DFT results

crystal & space group & system & theory & density of states within about 0.2 eV of the Fermi level [states/eV per atom] \\
\hline
La3IrNi2Pb3 & P-62m & -1.5% biaxial strain in the (0001) plane & r2SCAN-L & 0.493 \\
Pb5C2Ge3 & Cm & - & optB86b-vdW & 0.164 \\
ZrN & P-62m & - & DFT-LDA & 0.714 \\
Ni2PdSn2 & P3m1 & +1.5% biaxial strain in the (0001) plane, other dimensions held & DFT-LDA & 0.471 \\